First-principles data

r²SCAN gives Ca₁₀(PO₄)₆Se (P3̄, No. 147) (evaluated at temperature T = 300 K) a lattice thermal conductivity in 100 nm grains of 1.2 W/(m K) and an isochoric heat capacity of 2.23 MJ/(m³ K).
r2SCAN+rVV10 gives LiOH·H₂O (C2/m, No. 12) (evaluated at temperature T = 300 K) a lattice thermal conductivity in 100 nm grains of 5.3 W/(m K) and an isochoric heat capacity of 2.78 MJ/(m³ K).